When Mg2ZnO3 [Cc] is calculated with r²SCAN (remark: signs depend on the cell's orientation), the piezoelectric strain coefficient (d31) is 2.8 pC/N, the piezoelectric strain coefficient (d32) is 2.8 pC/N, the piezoelectric strain coefficient (d33) is -5.6 pC/N and the piezoelectric strain coefficient (d35) is 0.2 pC/N.